Simulation summary

* Ge6SiO8 in F-43m, cubic: WC mean electron effective mass 0.55 m_e
* Sc4YN5 in I4/m: r2SCAN meta-GGA (remark: doubtful) mean electron effective mass 0.24 m_e
* Na2YAcF8 (sodium yttrium actinium fluoride) in I-4m2, tetragonal: r2SCAN meta-GGA mean electron effective mass 0.58 m_e
* CoRbSeCl6 in P1, triclinic: r2SCAN+U+rVV10 mean electron effective mass 5.50 m_e
* Sr6MgW4O18 (strontium magnesium tungsten oxide) in P1, triclinic: r2SCAN+U mean electron effective mass 23.00 m_e
* K3Mg2SnCl9 (potassium magnesium tin chloride) in P-3m1, trigonal: r2SCAN+rVV10 mean electron effective mass 0.47 m_e
* CsK2Yb(PO4)2 in P-3m1: r2SCAN meta-GGA mean electron effective mass 27.00 m_e
* ScHSSe in Cmc2_1, orthorhombic: MN15-L mean electron effective mass 0.91 m_e
* CaAcGaO4 (calcium actinium gallium oxide) in I4mm, tetragonal: DFT (PBEsol) mean electron effective mass 0.56 m_e
* KLiScBr5 in C2/c: r2SCAN+rVV10 mean electron effective mass 3.00 m_e
* RbNdSiSe4 in P21/m: r2SCAN+rVV10 mean electron effective mass 0.93 m_e
* C22H18Cl4O4 in C2/m, monoclinic: r2SCAN+rVV10 mean electron effective mass 0.88 m_e
* Na4Cd2S2TeSe in Cm: DFT (PBEsol) mean electron effective mass 0.13 m_e
* C6H4BO2Cl in C2/c: r2SCAN+rVV10 mean electron effective mass 2.00 m_e
* NiSeO3 in Pnma, orthorhombic, (001) in-plane biaxial strain of -4.5%: HSE06 hybrid DFT (remark: not the ground state) mean electron effective mass 1.13 m_e
* MnPS3 in R-3, rhombohedral: r2SCAN+rVV10 mean electron effective mass 1.30 m_e